Calculated properties

formula	space group	case	method	result
Ag4Ru4O13	P2/c	compare: elements	DFT-LDA	DFT-LDA atomic volume 11.58 Å^3/atom; LDA formation energy -0.873 eV/atom; maximum atomic moment m_max within the LDA 0.00 Bohr magnetons
Co2Ge	Pnma	compare: mixture	DFT-LDA	DFT-LDA atomic volume 10.74 Å^3/atom; LDA formation energy -0.248 eV/atom; maximum atomic moment m_max within the LDA 0.29 Bohr magnetons
Cs₂Sc₅Th₃As₄Te₆	R3̄m	compare: mixture	DFT-LDA	DFT-LDA atomic volume 27.44 Å^3/atom; LDA formation energy -1.325 eV/atom